Q: What does r²SCAN give for NaZnCO3F (P-6m2)?
A: The cell volume V is 78.29 Å³ and the number of formula units Z is 1.

Task: estimate the MACE-MPA-0 (machine-learned potential) result for Y2ZrC3 (I4/mmm).
Answer: cell volume V (12 atoms) 184.3 Å³ and volume per atom 15.36 Å³

Task: estimate the MS-B86bl result for Hf4Mn (I4/m).
Answer: cell volume V 193.9 Å³ and number of formula units Z 2

Q: What does GGA-PBEsol give for In5CuSe6S2 (R3m)?
A: The cell volume V (hexagonal axes, 42 atoms) is 1017 Å³.

Task: estimate the HSE result for Lu(SeO3)F (P21/m).
Answer: cell volume V 193.8 Å³, number of atoms in the cell 12 and volume per atom 16.15 Å³

Q: What does r²SCAN+rVV10 give for CaTlSeCl (R3m)?
A: The cell volume V (hexagonal axes, 12 atoms) is 351.0 Å³.

Task: estimate the r²SCAN result for SrLaCu2Ga12 (I4/mmm).
Answer: cell volume V 599.6 Å³ and number of atoms in the cell 32

Task: estimate the PET-OMat-S (machine-learned potential) result for Zr2Pt2PbSi (R3m).
Answer: cell volume V (hexagonal axes) 378.5 Å³ and number of formula units Z 3